Computed values

[HISS+SOC] La2 Rh2 Sb1 [Immm, No. 71]: density of states within about 0.2 eV of the Fermi level = 0.357 states/eV per atom
[HSE06] chalcopyrite zinc silicon phosphide [I-42d, No. 122]: calculated least direct gap = 1.98 eV; vs lab value: smallest direct gap 3.03 eV (80 K, thermoreflection)
[r2SCAN] C1 Ni1 Sc1 [P42/mmc, No. 131]: states at the Fermi level = 0.40 per eV per atom
[r2SCAN] C2 Hf3 Si1 [P63/mmc, No. 194], Mo at the Hf position (3-fold site), sublattice concentration 1/18: density of states within about 0.4 eV of the Fermi level = 0.276 states/eV per atom
[r²SCAN+rVV10] I8 Na3 Tl5 [R-3m, No. 166]: electrons per atom (filled shells, Tl 6s) = 2.0, band centre from the valence band top (filled shells, Tl 6s) = -4.62 eV, electrons per atom (filled shells, Tl 6p) = 1.0, electrons per atom (filled shells, I 5p) = 5.4, band centre from the valence band top (filled shells, I 5p) = -2.18 eV
[r²SCAN+rVV10] K6 Po2 Se1 [Immm, No. 71]: energy above hull = 13 meV/atom, cohesive energy = 2.59 eV/atom, density = 3.08 g/cm³, formation energy with spin-orbit coupling = -1.085 eV/atom
[r²SCAN+U] K5 O6 Pu1 [C2/m, No. 12]: nearest neighbours (Pu–O) = 2.01 Å, nearest neighbours (K–O) = 2.63 Å
[PBEsol] Al2 Ge1 Mn1 [P63/mmc, No. 194], with the lattice vectors of MnAl2Si: calculated band gap = 0.00 eV
[r2SCAN] C1 Si1 Sn1 Ta1 [Pmm2, No. 25]: energy of formation = 0.77 eV/atom
[r2SCAN] La1 Ni1 Sb2 [P4/nmm, No. 129]: mean interband ε2 from 800 to 2500 nm = 31
[HSE06] Cd1 Hg3 Te7 Zn3 [R3m, No. 160], neutral Hg-on-Zn antisite defect (site 3 of 3), pure-element reservoirs, 42-atom supercell: defect formation energy = 0.60 eV
[vdW-DF-cx] (110)-oriented Pt1 Te4 Y5 surface [I4/mmm, No. 139], 11.9 Å thin film (remark: doubtful: it includes the strain energy of another functional's geometry): surface energy = 0.72 J/m2
[HSE06] Ba3 Fe3 Ge2 O14 Ta1 [P321, No. 150]: calculated least direct gap = 4.32 eV, density = 5.44 g/cm³, energy above competing phases = -8 meV/atom
[PBEsol] BaPdGe3 [I4mm]: volume = 21.1 Å³/atom
[r2SCAN] Al1 Nb1 Tc1 [P4/nmm, No. 129]: density = 7.80 g/cm³, energy above competing phases = -18 meV/atom, cohesive energy = 5.90 eV/atom, states at Fermi level = 0.40 per eV per atom
[r2SCAN] Ba1 Cu4 Sb2 [R-3m, No. 166]: electrons per atom (filled shells, Sb 5p) = 4.4, band centre from the Fermi level (filled shells, Sb 5p) = -3.41 eV
[a learned potential, harmonic, on a structure that the potential relaxed and DFT didn't] In2 La5 [Ibam, No. 72]: lowest optical phonon at Γ (negative if imaginary) by a learned potential = 21 cm⁻¹, highest phonon at Γ without the LO shift by a learned potential = 136 cm⁻¹, lowest phonon among the waves that double the cell (negative if imaginary) by a learned potential = 16 cm⁻¹, most imaginary phonon (negative, or 0 if there is none) by a learned potential = 0 cm⁻¹, top of the phonon spectrum by a learned potential = 139 cm⁻¹, mean phonon frequency by a learned potential = 79 cm⁻¹
[r²SCAN+rVV10 shifted to the HSE06 gap] Cu1 La1 Te2 [P-421m, No. 113]: refractive index at long wavelengths = 2.96, electronic permittivity = 8.74, refractive index at 589 nm = 3.69, birefringence at long wavelengths = 0.194, birefringence at 589 nm = 0.323, onset of direct absorption at 1 per μm = 2.00 eV
[r²SCAN+D3(BJ)] MgSn2O3 [Pmmn], sheet, 2 layers: cleavage energy = 0.42 J/m2
[r2SCAN] Mg5Rh6Si [Cmmm]: electrons per atom (filled shells, Rh 4d) = 8.8, band centre from the Fermi level (filled shells, Rh 4d) = -2.09 eV, electrons per atom (filled shells, Si 3p) = 2.9, band centre from the Fermi level (filled shells, Si 3p) = -4.10 eV
[DD-RSH-CAM] Al1 Hf1 Li1 Pt1 [F-43m, No. 216]: calculated smallest direct gap = 2.171 eV
[r²SCAN+U shifted to the HSE06 gap] Co1 Cu1 O3 [R-3, No. 148]: calculated onset above band gap = 0.19 eV, onset of direct absorption at 10 per μm = 2.37 eV, direct absorption at 589 nm = 0.00 per μm, efficiency of an ideal solar cell 0.5 μm thick by direct absorption = 14.6 %
[r²SCAN+rVV10] I41/a CaMoO4(001) on Pnma LaBO3(101): work of separation = 0.93 J/m², shortest distance across = 2.43 Å, interface dipole = 1.20 eV
[r²SCAN+rVV10] monoclinic hafnium triselenide (001) with a cubic zinc sulfide (110) overlayer: work of separation = 0.331 J/m², shortest distance across = 3.07 Å, interface dipole = 0.729 eV
[r2SCAN] Be2 Cd3 O5 [Cmcm, No. 63]: net moment = 0.00 μB/atom
[r2SCAN] tungsten tetraboride [P63/mmc, No. 194]: unscreened plasma energy of free electrons = 3.32 eV, least unscreened plasma energy over polarisations = 2.23 eV, sunlight absorbed by an opaque piece = 50 %, daylight through a 10 nm film = 25 %, width of hyperbolic range = 0.00 eV, mean interband ε2 from 800 to 2500 nm = 27
[r2SCAN] BaPt2Al5 [Immm]: width of hyperbolic range = 0.00 eV, mean interband ε2 from 800 to 2500 nm = 29
[PBEsol+DMFT at 600 K with a fixed double counting] NiPd5 [P4/mmm], double counting: fixed, bands: pbesol, kelvin: 600: magnetic ions' share of the states at the poorer edge of the gap by DMFT, taken as 0 if there is no gap or a wide band sets it = 0.00 %
[r2SCAN] B18 Os1 Re5 Sc1 Ti14 [Amm2, No. 38]: energy of formation = -0.91 eV/atom
[HSE06] Al3 Pt4 Ti1 [P4/mmm, No. 123] (remark: without LO-TO splitting): top optical phonon = 390 cm-1
[optB86b-vdW] rubidium tetrachlorocuprate [Cmce, No. 64]: elastic constant C33 = 29.4 GPa, elastic constant C44 = 14.4 GPa, elastic constant C66 = 4.0 GPa
[LDA] Ga1 P1 S2 Se2 [C2, No. 5]: energy of formation = -0.39 eV/atom